{"compound": "Co5Ti4Y", "space_group": "P4/mmm", "method": "r2SCAN + spin-orbit coupling", "magnetic anisotropy energy (MAE) [meV per magnetic atom]": -0.044, "spin contribution to the magnetization [T]": 0.33}